Computed values

At the r²SCAN level, AlPO$_4$ (space group Pnma) shows a net magnetization of 0.00 μB/atom.
At the r²SCAN shifted to the HSE06 gap level, LaLiS$_2$ (space group P2$_1$/c) shows a long-wavelength refractive index of 2.37, an ε$_{inf}$ of 5.59, a 589 nm refractive index of 2.49, a birefringence Δn at long wavelengths of 0.037, a birefringence (λ = 589 nm) of 0.042 and an Abbe number V$_d$ of 14.
According to HSE06, PdMn$_5$ (space group P$\bar{3}$m1) (in the unit cell of Co$_5$Pd) has a net magnetization of 1.70 μB/atom.
At the HSE06 + SOC level, hole carriers in SnIn$_5$Sb$_3$Te (space group P1) shows a maximum PF/τ at 300 K of 4.5 ×10¹⁰ W/(m K² s), a maximum PF/τ at 600 K of 13 ×10¹⁰ W/(m K² s) and a maximum PF/τ at 900 K of 25 ×10¹⁰ W/(m K² s).
At the r²SCAN+rVV10 level, MoW$_3$Se$_2$S$_6$ (space group P$\bar{6}$m2) shows an average atomic basin volume of tungsten from Bader analysis of 13.1 Å³, an average atomic basin volume of molybdenum from Bader analysis of 12.5 Å³, an average atomic basin volume of selenium from Bader analysis of 22.8 Å³ and an average atomic basin volume of sulfur from Bader analysis of 21.2 Å³.
At the r²SCAN+rVV10 level, 2H-MoSe$_2$ shows a relative change in cell parameter a (%) for a relative volume change of 1% of 0.09 and a Δc/c (%) per 1% ΔV/V of 0.82.
At the r²SCAN+rVV10 level, U(C$_2$O$_4$)$_2$·2H$_2$O (space group C2/c) shows an elastic constant C$_{11}$ of 33.8 GPa, an elastic constant C$_{12}$ of 16.1 GPa, an elastic constant C$_{13}$ of 25.7 GPa, an elastic constant C$_{22}$ of 81.8 GPa, an elastic constant C$_{23}$ of 90.7 GPa and an elastic constant C$_{33}$ of 112 GPa.
According to r²SCAN, amorphous Fe$_{69}$B$_{31}$ alloy (remark: a learned potential made the glass) has a density ρ of 7.117 g/cm3, a mean coordination number ⟨r⟩ of 11.84, an average bond length d$_{avg}$ of 2.399 Å and a formation energy per atom of -0.022 eV/atom.
According to HSE06, AlFe(001) surface (space group Imma) (12.3 Å thick) (remark: doubtful: the cells may be in different spin or electronic states, so their differences needn't come from the stated change) has a net magnetization of 1.29 μB/atom.
According to r²SCAN+U, CuRuF7 (space group Imma) has a copper electric field gradient (V$_{zz}$) of 24.2 ×10²¹ V/m², an EFG asymmetry (Cu) of 0.05, an abs(C$_Q$) for Cu of 129 MHz, a Cu NQR frequency ν$_{NQR}$ (highest line) of 64.5 MHz, a ruthenium electric field gradient (V$_{zz}$) of -10.4 ×10²¹ V/m² and an EFG asymmetry (Ru) of 0.11.
At the r²SCAN+rVV10 level, C$_2$H$_6$O$_6$P$_2$Pu (space group P2$_1$/c) shows a m$_e$* (DOS) of 17 m₀, an effective density of states in the conduction band at 300 K of 1.7e+21 cm^-3, an E(next same-spin CB) − E(lowest CB) of 0.00 eV, an energy separation to the opposite-spin conduction band minimum of 0.97 eV, a hole effective mass m$_h$* of 12 m₀ and an effective hole mass in the layer plane of 8.2 m₀.
According to HSE06, PaOTeI (space group R3m) has a theoretical band gap of the monolayer of 0.88 eV.
At the r²SCAN+rVV10 level, DyKS$_2$ (space group R$\bar{3}$m) (absolute temperature 600 K) shows a Λ$_{median}$ of heat-carrying phonons of 12 nm, a median heat-carrier speed of 2.3 km s⁻¹ and a median lifetime of heat-carrying phonons of 5.3 ps.
At the r²SCAN+D3(BJ) level, KRbLi2Cd2O4 (space group Cm) shows a mean electronic dielectric constant ε$_∞$ of 3.695 and an isotropically averaged refractive index n(λ → ∞) of 1.922.
According to r²SCAN, HfIrCu (space group Cmcm) has a R at λ = 450 nm of 47 %, a R at λ = 550 nm of 52 %, a R at λ = 633 nm of 58 % and a R at λ = 650 nm of 58 %.
According to HSE06 + SOC, negative charge carriers (e⁻) in ZnCa$_2$SbN (space group P4/mmm) has a maximum PF/τ at 300 K of 5.2 ×10¹⁰ W/(m K² s), a maximum PF/τ at 600 K of 13 ×10¹⁰ W/(m K² s) and a maximum PF/τ at 900 K of 21 ×10¹⁰ W/(m K² s).